crystal; symmetry; functional; remark; result
Sr2Pd2Cu; C2/c, No. 15; r2SCAN meta-GGA; -; "main component V_zz of the EFG tensor at Sr 6.05 ×10²¹ V/m²; (V_xx − V_yy)/V_zz at the Sr site 0.60; size of the Sr NMR quadrupolar coupling C_Q 44.6 MHz; max. NQR freq. (Sr) 7.22 MHz; main component V_zz of the EFG tensor at Pd 12.3 ×10²¹ V/m²; (V_xx − V_yy)/V_zz at the Pd site 0.92"
HfSiC2; Pmm2, No. 25; rev-vdW-DF2; doubtful; average electron speed at the Fermi level 5.804 10⁵ m/s